{"compound": "t-Na3PS4", "method": "PBEsol", "unit cell volume [Å³]": 332.8, "number of formula units Z": 2, "volume per atom [Å³]": 20.80}
{"compound": "Ag-Cu-In compound AgCu2In", "space_group": "F-43m, #216", "method": "PBE", "unit cell volume [Å³]": 255.2, "number of atoms in the cell": 16, "volume per atom [Å³]": 15.95}
{"compound": "Tc-Ni compound TcNi7", "space_group": "Fm-3m, #225", "method": "OFR2", "cell volume [Å³]": 349.1, "number of atoms in the cell": 32, "volume per atom [Å³]": 10.91}
{"compound": "Heusler Co2FeSn", "space_group": "Fm-3m", "method": "r2SCAN", "cell volume (Z = 4) [Å³]": 211.8, "volume per atom [Å³]": 13.24}
{"compound": "titanium vanadium germanide (TiVGe)", "space_group": "I4/mmm, #139", "method": "r2SCAN", "conventional cell volume (12 atoms) [Å³]": 179.7, "volume per atom [Å³]": 14.97}
{"compound": "W5GeSi9", "space_group": "Fmm2", "method": "PBE", "unit cell volume (60 atoms) [Å³]": 831.1}
{"compound": "Co-Ag-Cu compound CoAg3Cu4", "space_group": "Pmm2, #25", "method": "PET-OMat-S (machine-learned potential)", "unit cell volume [Å³]": 112.1, "number of formula units Z": 1, "volume per atom [Å³]": 14.01}
{"compound": "Ta5NbSi2", "space_group": "P-4m2", "method": "PBEsol", "conventional cell volume [Å³]": 130.3, "number of atoms in the cell": 8}
{"compound": "Al2GaInN2Sb2", "space_group": "Pm, #6", "method": "PBEsol", "conventional cell volume [Å³]": 155.6, "number of formula units Z": 1}
{"compound": "Cs2KBiBr6", "space_group": "P-1", "method": "r²SCAN+rVV10", "cell volume [Å³]": 397.3, "number of atoms in the cell": 10}
{"compound": "zirconium niobium nitride (Zr3Nb4N8)", "space_group": "P2/m, #10", "method": "r2SCAN", "conventional cell volume (15 atoms) [Å³]": 176.4}
{"compound": "sodium mercury bismuth fluoride (NaHgBiF6)", "space_group": "P3, #143", "method": "SevenNet-l3i5 (machine-learned potential)", "cell volume [Å³]": 123.3, "number of atoms in the cell": 9}
{"compound": "C2HfN2Ti3", "space_group": "C2/m, #12", "method": "r2SCAN", "unit-cell volume (16 atoms) [Å³]": 166.4}
{"compound": "WMnFeAl", "space_group": "F-43m", "method": "r2SCAN", "unit-cell volume (16 atoms) [Å³]": 196.8, "volume per atom [Å³]": 12.30}
{"compound": "Cr3HN2", "space_group": "R-3m, #166", "method": "PBE", "conventional cell volume (hexagonal axes) [Å³]": 138.6, "number of formula units Z": 3}
{"compound": "Ga2Al2PSb2As", "space_group": "C2", "method": "LDA", "cell volume V (16 atoms) [Å³]": 388.6, "volume per atom [Å³]": 24.29}
{"compound": "lithium niobium telluride (Li3NbTe4)", "space_group": "P-43m, #215", "method": "PBE", "cell volume V [Å³]": 288.1, "number of formula units Z": 1}
{"compound": "gallium aluminum nitride (GaAl2N3)", "space_group": "Amm2, #38", "method": "r2SCAN", "conventional cell volume [Å³]": 244.4, "number of formula units Z": 4}
{"compound": "LaHgAsO", "space_group": "P4/nmm", "method": "SevenNet-0 (machine-learned potential)", "conventional cell volume (Z = 2) [Å³]": 176.0}
{"compound": "ClSSc", "space_group": "Pmmn, #59", "method": "r²SCAN+rVV10", "unit-cell volume (Z = 2) [Å³]": 137.9, "volume per atom [Å³]": 22.98}
{"compound": "barium bismuth tin oxide (Ba3BiSn2O9)", "space_group": "P-3m1, #164", "method": "r2SCAN", "cell volume [Å³]": 224.6, "number of atoms in the cell": 15}
{"compound": "barium molybdenum silver phosphide (BaMoAgP3)", "space_group": "P-1, #2", "method": "r2SCAN", "unit-cell volume [Å³]": 1008, "number of formula units Z": 8}
{"compound": "Al3InS4F4", "space_group": "P3m1", "method": "HSE06+D3", "unit cell volume [Å³]": 241.0, "number of atoms in the cell": 12, "volume per atom [Å³]": 20.08}
{"compound": "nickel rhodium arsenide (Ni3RhAs8)", "space_group": "P2/m, #10", "method": "r2SCAN", "unit cell volume (12 atoms) [Å³]": 199.7}